r2SCAN+U gives LiVCl3 (C2/m) a site-averaged V spin moment (incl. induced contributions) of 3 μ_B.

HSE gives NiMn5Br12 (C2/m) a computed bandgap energy of 3.2 eV.

r²SCAN gives MgNi3Sn2 (P6/mmm, #191) a color coordinate L* of 76, a CIELAB a* of 0.00, a color parameter b* of 9 and a CIELAB chroma C* of 9.

r²SCAN predicts that LaMg5 (P6/mmm, #191) has a color coordinate L* of 85, a CIELAB a* of 1, a color parameter b* of 6 and a CIELAB chroma C* of 6.

r²SCAN gives Mo4ZnAlC2 (P-6m2) a bulk elastic modulus of 201 GPa.

r2SCAN+rVV10 gives KLi2ScI6 (R3, #146) a NN Sc–I separation of 2.89 Å, a NN Li–I separation of 2.90 Å and a NN K–I separation of 3.33 Å.

r²SCAN predicts that YNbFe2 (P4/mmm) has an electric field gradient Vzz at Fe of 3.05 ×10²¹ V/m² and a Fe-site field-gradient asymmetry parameter of 0.03.

r2SCAN+rVV10 predicts that beta-BiI has a largest phonon frequency in the Brillouin zone of 142 cm⁻¹, a maximum ωLO(Γ) of 136 cm⁻¹, a phonon band center of 73 cm⁻¹, a Debye temperature ΘD based on the mean phonon frequency ⟨ω⟩ of 141 K, a largest gap in the phonon spectrum of 0 cm⁻¹ and a zero-point vibrational energy (ZPVE) of 13.7 meV/atom.

r²SCAN gives InGaP2 (Cmmm) an orientationally averaged electronic relative permittivity εr,∞ of 8.979 and a long-wavelength refractive index n∞ averaged over polarisation directions of 2.996.

PBE0 gives HfOI2 (R3m, #160) (P = 0.5 GPa) a computed bandgap energy of 2.5 eV.

r2SCAN+U gives TiVO3 (R-3, #148) a largest local moment of 2.06 μ_B, a volume magnetization μ0M of 0.00 T and a ferromagnetic stabilization energy relative to the lowest competing magnetic order of -210.8 meV per magnetic atom.

RPBE gives the Mn2Fe7Si3(010) surface (P-1, #2) a DFT (RPBE) adsorption energy for N* of -0.90 eV.

r²SCAN predicts that Sc5Cr2C7 (Cmmm) has an electric field gradient Vzz at Cr of -7.40 ×10²¹ V/m², a Cr-site field-gradient asymmetry parameter of 0.79, an unsigned quadrupole coupling constant (QCC) of Cr of 26.8 MHz and a highest ν_NQR(Cr) of 14.8 MHz.

r2SCAN+SOC gives AgScTe2 (P-3m1, #164) (remark: The undoped crystal's own electrons and holes change the coefficient by 10 μV/K or more up to 10¹⁸ per cm³ at 300 K, up to 10¹⁹ at 600 K and up to 10²⁰ at 900 K, and the second set's often at heavier doping and lower temperature too. Those values hang on the gap, and on giving electrons and holes the same relaxation time. r2SCAN usually makes a gap too narrow. HSE06 gives these bands a gap of 0.52 eV) a 300 K intrinsic carrier concentration of 5.2e+17 per cm³, a 600 K intrinsic carrier concentration of 6.7e+18 per cm³ and a 900 K intrinsic carrier concentration of 2.3e+19 per cm³.

r²SCAN predicts that TaNbW4Mo10 (P4/mmm, #123) has a density of states within about 0.4 eV of the Fermi energy of 0.458 states/eV per atom and an energy of mixing ΔE_mix (reference states: NbW2Mo5 and TaW2Mo5, both in space group I4/mmm) of -0.160 meV/atom.

rev-vdW-DF2 gives an atomically thin sheet of 2H-TaS2 (P63/mmc, #194) (2 layers thick) a cleavage energy Ecl of 0.4 J/m2.

r²SCAN predicts that SrIrIn4 (Cmcm, #63) has a density of states at the Fermi level with spin-orbit coupling of 0.42 per eV per atom.

HSE predicts that FeGe(OH)6 (P1, #1) has a Fe spin moment of 3.53 μ_B.

r²SCAN gives pyrochlore Sm2Ti2O7 a mass density of 6.31 g/cm3 and an energy relative to competing phases of 28 meV/atom.

r²SCAN predicts that Ca8Pt2Ga (C2/m) has a density of states at the Fermi level with spin-orbit coupling of 0.61 per eV per atom.

r2SCAN with HSE06 band edges predicts that the Zr_i defect in scheelite-type ZrSiO4 (remark: further charges may be stable) has a (4+/2+) transition level above the valence band of 4.38 eV and a (4+/2+) transition level below the conduction band of 1.60 eV.

r2SCAN with HSE06 band edges predicts that the F_O defect in SrGaTaO5 (C2/c, #15) (4e Wyckoff site, (x, y, z) = (0, 0.06, 0.25)) (remark: further charges may be stable) has a zero-phonon line (ZPL) for hole capture at q = 0 of 4.73 eV, a lattice reorganization energy λ (h⁺ capture, initial q = 0) of 1.02 eV, a ⟨ħω⟩ (h⁺ capture, initial q = 0) of 82 meV, a lower limit on the Huang–Rhys factor for hole capture by a center of charge 0 of 12.5, a classical barrier for nonradiative hole capture in charge state 0 of 3.36 eV and a luminescence peak if a centre of charge 0 captures a hole radiatively of 3.71 eV.

r²SCAN predicts that Ba2Mg4InSn3 (P-4m2, #115) has a Ba 5d projected DOS at the Fermi level (states/eV per Ba atom) of 0.31, an In 5s projected DOS at the Fermi level (states/eV per In atom) of 0.12, an In 5p projected DOS at the Fermi level (states/eV per In atom) of 0.51, a Sn 5s projected DOS at the Fermi level (states/eV per Sn atom) of 0.022 and a Sn 5p projected DOS at the Fermi level (states/eV per Sn atom) of 0.46.

HSE gives Zr on Y's site in KLiYF5 (P21/c) a (1+/0) donor level above the valence band of 7.26 eV, a (1+/0) donor level below the conduction band of 2.30 eV, a (0/1-) acceptor level above the valence band of 9.53 eV and a (0/1-) acceptor level below the conduction band of 0.03 eV.

r2SCAN with HSE06 band edges gives the Fe_Ta defect in orthorhombic Ta3N5 (Wyckoff position 8f (0, 0.13, 0.56), chemical potentials set by the host's decomposition products) (remark: further charges may be stable) a formation energy with the Fermi level at midgap of 3.86 eV.

r²SCAN predicts that Dy(SeO3)Cl (Pnma) (at 600 K) has a κph of 1.2 W m-1 K-1, a κ_lat without phonon-isotope scattering of 1.2 W m-1 K-1, a lattice thermal conductivity at a grain size of 100 nm of 1.1 W m-1 K-1, a phononic thermal diffusivity of 0.56 mm²/s, a constant-volume volumetric heat capacity ρc_v of 2.09 MJ/(m³ K) and a mode-heat-capacity-weighted average anharmonic linewidth as a percentage of frequency of 7.5.

r2SCAN+rVV10 predicts that the La2Th3(10-11) surface (R-3m, #166) has a surface energy of 1.2 J/m2.

HSE predicts that the Cs2H2SiP4O14(001) surface (P-1, #2) (top layer O, then Cs, from the bulk band edges) has a surface IP of 7.7 eV.

r²SCAN predicts that Ba2CaRe2N6 (C2/m, #12) has a convex hull distance ΔE_hull of 0.0 meV/atom, a cohesive energy of 5.41 eV per atom, a mass density of 6.28 g/cm3 and a heat of formation with spin-orbit effects included of -0.860 eV per atom.

PET-OMat-S (machine-learned potential) gives Mg3HgS2Te2 (P3m1, #156) an elastic tensor component C44 of 12.46 GPa, a polycrystalline Poisson's ratio ν (Hill average) of 0.344, a longitudinal wave velocity of the polycrystalline aggregate of 3.724 km/s, a polycrystalline shear wave velocity of 1.816 km/s and an elastic-constant Debye temperature TD of 197.6 K.

HSE gives K2Ag2NiCl6 (C2/m, #12) a computed minimum direct energy gap of 3.73 eV.

r²SCAN gives ThIrIn5 (P4/mmm, #123) a Fermi-level density of states of 0.53 per eV per atom.